Simulation summary

* intermetallic Ba₂SrNa (space group #65): PBEsol (remark: doubtful: it relaxed to a cell whose proportions differ from the given one's by over 8%) lowest optical phonon at the zone centre (negative if imaginary) 42.68 cm⁻¹, resistivity from phonons at 300 K (in the basal plane) 56.12 μΩ cm, resistivity from phonons at 300 K (along c) 113.6 μΩ cm, electron-phonon coupling constant λ 0.471, electrons' mean free path at 300 K 5.256 nm
* BaO (space group P42/mnm): r2SCAN lowest optical phonon at the zone centre (negative if imaginary) 28.55 cm⁻¹
* In₄SbPBi₂ (space group #82), +2% biaxial strain in the (001) plane: MACE-MPA-0 (machine-learned potential) lowest optical phonon at the zone centre (negative if imaginary) 35.22 cm⁻¹
* intermetallic Mo₂IrRh (space group #123): PBEsol lowest optical phonon at the zone centre (negative if imaginary) 125.9 cm⁻¹, resistivity from phonons at 300 K (in the basal plane) 6.707 μΩ cm, resistivity from phonons at 300 K (along c) 6.588 μΩ cm, electron-phonon coupling constant λ 0.341, electrons' mean free path at 300 K 13.16 nm
* intermetallic HfTi₂Mo (space group #71): PBEsol lowest optical phonon at the zone centre (negative if imaginary) 96.81 cm⁻¹
* Al6PAs5 (space group P-4m2): PBEsol lowest optical phonon at the zone centre (negative if imaginary) 64.22 cm⁻¹, mean electronic relative permittivity 9.334, mean lattice thermal conductivity at 300 K 42.69 W/(m K), lattice thermal conductivity across the c axis at 300 K 48.02 W/(m K), lattice thermal conductivity along the c axis at 300 K 32.02 W/(m K), mean lattice thermal conductivity at 300 K with a single isotope of each element 42.69 W/(m K)
* Mg2CdSc6Hg3 (space group Cmmm): PBEsol lowest optical phonon at the zone centre (negative if imaginary) 30.24 cm⁻¹
* Sr2Ru4Ge2AsP (space group Amm2), -2% biaxial strain in the (100) plane: PBEsol lowest optical phonon at the zone centre (negative if imaginary) 115.0 cm⁻¹
* ScGe2TaO6 (space group Amm2): PET-MAD-S 1.6+D3(BJ) (machine-learned potential) lowest optical phonon at the zone centre (negative if imaginary) 87.42 cm⁻¹
* intermetallic Ca₂Rh₂Mg (space group #71): HSE06 lowest optical phonon at the zone centre (negative if imaginary) 88.40 cm⁻¹
* SiO2 (space group P6322), +2.4% uniaxial strain along [0001], other dimensions held: r2SCAN lowest optical phonon at the zone centre (negative if imaginary) 40.70 cm⁻¹
* PbZn₂SiN₄ (space group #6): PBEsol lowest optical phonon at the zone centre (negative if imaginary) 77.15 cm⁻¹
* Ga₄HgP₄Se (space group #160): PET-MAD-S 1.6 (machine-learned potential) lowest optical phonon at the zone centre (negative if imaginary) 25.00 cm⁻¹, mean lattice thermal conductivity at 300 K 6.184 W/(m K), lattice thermal conductivity across the c axis at 300 K 8.042 W/(m K), lattice thermal conductivity along the c axis at 300 K 2.467 W/(m K), mean lattice thermal conductivity at 300 K with a single isotope of each element 6.356 W/(m K)
* intermetallic MnCo₃Pd₂Ni₂ (space group #115): LDA lowest optical phonon at the zone centre (negative if imaginary) 123.9 cm⁻¹
* zirconium molybdate (space group #12), +2.25% shear strain between [100] and [010]: r2SCAN+D3(BJ) lowest optical phonon at the zone centre (negative if imaginary) 70.77 cm⁻¹
* strontium thioaluminate (space group #97), +0.8% biaxial strain in the (110) plane: PET-OMat-S (machine-learned potential) lowest optical phonon at the zone centre (negative if imaginary) 58.05 cm⁻¹